Crystal  Space group  Theory  Result
cubic Na₃Cd₄F₁₂  Im3̄  r²SCAN  ε2 at 0.5 eV excluding the intraband (Drude) term 0.72; ε2 at 0.75 eV excluding the intraband (Drude) term 0.23; ε2 at 1 eV excluding the intraband (Drude) term 0.14; ε2 at 1.25 eV excluding the intraband (Drude) term 0.30; ε2 at 1.5 eV excluding the intraband (Drude) term 1.2; ε2 at 2 eV excluding the intraband (Drude) term 0.45
trigonal La₂Pd₃PtGa₂  P3m1  r²SCAN  ε2 at 3 eV excluding the intraband (Drude) term 10; ε2 at 5 eV excluding the intraband (Drude) term 7.8
hexagonal YCuSn  P6₃/mmc  r²SCAN  ε2 at 0.5 eV excluding the intraband (Drude) term 10; ε2 at 0.75 eV excluding the intraband (Drude) term 24; ε2 at 1 eV excluding the intraband (Drude) term 51; ε2 at 1.25 eV excluding the intraband (Drude) term 26; ε2 at 1.5 eV excluding the intraband (Drude) term 24; ε2 at 2 eV excluding the intraband (Drude) term 14
orthorhombic Fe₂Al  Cmcm  r²SCAN  ε2 at 0.5 eV excluding the intraband (Drude) term 76; ε2 at 0.75 eV excluding the intraband (Drude) term 50; ε2 at 1 eV excluding the intraband (Drude) term 32; ε2 at 1.25 eV excluding the intraband (Drude) term 20; ε2 at 1.5 eV excluding the intraband (Drude) term 15; ε2 at 2 eV excluding the intraband (Drude) term 13
TiTaWIr  F-43m  r²SCAN  ε2 at 3 eV excluding the intraband (Drude) term 27; ε2 at 5 eV excluding the intraband (Drude) term 17
SrLa4Al5  P4/mmm  r²SCAN  ε2 at 0.5 eV excluding the intraband (Drude) term 32; ε2 at 0.75 eV excluding the intraband (Drude) term 26; ε2 at 1 eV excluding the intraband (Drude) term 32; ε2 at 1.25 eV excluding the intraband (Drude) term 43; ε2 at 1.5 eV excluding the intraband (Drude) term 38; ε2 at 2 eV excluding the intraband (Drude) term 22
monoclinic Ca₂AgZnN  P2₁/m  r²SCAN  ε2 at 0.5 eV excluding the intraband (Drude) term 39; ε2 at 0.75 eV excluding the intraband (Drude) term 21; ε2 at 1 eV excluding the intraband (Drude) term 10; ε2 at 1.25 eV excluding the intraband (Drude) term 11; ε2 at 1.5 eV excluding the intraband (Drude) term 10; ε2 at 2 eV excluding the intraband (Drude) term 8.2
cubic MoFe₃  Fm3̄m  r²SCAN  ε2 at 3 eV excluding the intraband (Drude) term 28; ε2 at 5 eV excluding the intraband (Drude) term 9.4